First-principles data

Task: estimate the PET-OMat-S (machine-learned potential) result for Ni5Ge (space group C2/m, #12).
Answer: unit cell volume (12 atoms) 133.6 Å³ and volume per atom 11.14 Å³

Task: estimate the r2SCAN result for Ti3N2H (space group C2/m).
Answer: unit cell volume (24 atoms) 226.1 Å³ and volume per atom 9.420 Å³

Task: estimate the r²SCAN+SOC result for PtPbSeTe (space group P4/mmm, #123).
Answer: unit-cell volume 98.76 Å³ and number of formula units Z 1

Q: What does r2SCAN give for simple cubic elemental bismuth?
A: The unit cell volume is 34.50 Å³ and the number of atoms in the cell is 1.

Q: What does GFN1-xTB (tight binding) give for B10N8AsP (space group C222, #21)?
A: The unit cell volume (40 atoms) is 285.0 Å³ and the volume per atom is 7.125 Å³.

Q: What does MACE-MPA-0 (machine-learned potential) give for BaScSiF (space group P4/nmm, #129)?
A: The unit cell volume (Z = 2) is 202.6 Å³.

Task: estimate the r2SCAN result for K3BiO3 (space group I-43m, #217).
Answer: unit-cell volume 1221 Å³ and number of atoms in the cell 56

Task: estimate the HSE06 result for CuHgSiPS2 (space group C2/m).
Answer: volume of the conventional unit cell (24 atoms) 646.6 Å³